First-principles data

| Compound | Symmetry | Functional | Remark | Result |
|---|---|---|---|---|
| CsNdNb₂O₇ | Pmc2₁, No. 26 | r2SCAN meta-GGA | 4f levels left out | spontaneous polarisation 21.4 μC cm⁻²; upper limit of the energy barrier to polarisation reversal 12.5 meV per atom; upper bound on the polar well depth 12.5 meV per atom; upper bound on the ideal switching field 9.4 MV/cm; excess energy of the non-polar reference phase over the polar crystal 12.5 meV per atom |
| MgZnSeS | P3m1 | r2SCAN meta-GGA | - | spontaneous polarisation 58.6 μC cm⁻²; upper limit of the energy barrier to polarisation reversal 135 meV per atom; upper bound on the polar well depth 135 meV per atom; upper bound on the ideal switching field 40.6 MV/cm; excess energy of the non-polar reference phase over the polar crystal 135 meV per atom |
| Mg₂NbN₃ | Cmc2₁, No. 36 | r2SCAN meta-GGA | - | spontaneous polarisation 97.5 μC cm⁻²; upper limit of the energy barrier to polarisation reversal 33.2 meV per atom; upper bound on the polar well depth -28.2 meV per atom; upper bound on the ideal switching field 8.4 MV/cm; excess energy of the non-polar reference phase over the polar crystal -28.2 meV per atom |
| monoclinic barium carbonate | P2₁/m, No. 11 | r2SCAN meta-GGA | - | spontaneous polarisation 0.0 μC cm⁻² |
| Pb₅Zr₄TiO₁₅ (PZT 80/20) | Cm, No. 8 | r2SCAN meta-GGA | - | spontaneous polarisation 80.5 μC cm⁻²; upper limit of the energy barrier to polarisation reversal 36.7 meV per atom; upper bound on the polar well depth 35.3 meV per atom; upper bound on the ideal switching field 14.4 MV/cm; excess energy of the non-polar reference phase over the polar crystal 35.3 meV per atom |
| Ge₇F₁₆ | Cc, No. 9 | r2SCAN+rVV10 | - | spontaneous polarisation 11.6 μC cm⁻²; upper limit of the energy barrier to polarisation reversal 9.3 meV per atom; upper bound on the polar well depth 4.6 meV per atom; upper bound on the ideal switching field 30.2 MV/cm; excess energy of the non-polar reference phase over the polar crystal 4.6 meV per atom |
| Zn(VO)₂(PO₄)₂ | Fdd2, No. 43 | r2SCAN+U | - | spontaneous polarisation 20.5 μC cm⁻²; upper limit of the energy barrier to polarisation reversal 8.7 meV per atom |
| Sr2YFe2AlO7 | Ima2 | r2SCAN+U | - | spontaneous polarisation 10.0 μC cm⁻²; upper limit of the energy barrier to polarisation reversal 27.9 meV per atom |
| GeNb₂O₆ | Cc, No. 9 | r2SCAN meta-GGA | - | spontaneous polarisation 34.6 μC cm⁻²; upper limit of the energy barrier to polarisation reversal 6.1 meV per atom; upper bound on the polar well depth 6.1 meV per atom; upper bound on the ideal switching field 3.4 MV/cm; excess energy of the non-polar reference phase over the polar crystal 6.1 meV per atom |
| Gd₃AlO₆ | Cmc2₁, No. 36 | r2SCAN meta-GGA | - | spontaneous polarisation 29.6 μC cm⁻²; upper limit of the energy barrier to polarisation reversal 66.5 meV per atom; upper bound on the polar well depth 43.3 meV per atom; upper bound on the ideal switching field 71.6 MV/cm; excess energy of the non-polar reference phase over the polar crystal 43.3 meV per atom |